First-principles data

crystal; symmetry; system; functional; result
Cu3NCl2I; Pm, No. 6; -; TASK; "D(E) averaged from about 0.2 eV below to about 0.2 eV above EF 0.492 states/eV per atom; spin polarization around the Fermi energy -5.92 %; highest spin moment of any atom 0.395 Bohr magnetons"
AlCoHf4; I422, No. 97; -; AM05; D(E) averaged from about 0.2 eV below to about 0.2 eV above EF 0.977 states/eV per atom
AlCr4Mn; F-43m, No. 216; in the unit cell of WCr4Al; LDA; "D(E) averaged from about 0.2 eV below to about 0.2 eV above EF 0.914 states/eV per atom; spin polarization around the Fermi energy 29.39 %; highest spin moment of any atom 1.759 Bohr magnetons"
YMn2SiP; I4mm; -; HSE06; "D(E) averaged from about 0.2 eV below to about 0.2 eV above EF 0.365 states/eV per atom; spin polarization around the Fermi energy -52.38 %; highest spin moment of any atom 3.799 Bohr magnetons"